Calculations on C4 Ta3 Zr1 [C2/m, monoclinic] with r2SCAN yield a unit cell volume (Z = 2) of 184.3 Å³.
Calculations on α-YSF [P4/nmm] with r2SCAN yield a unit cell volume of 97.30 Å³ and a number of atoms in the cell of 6.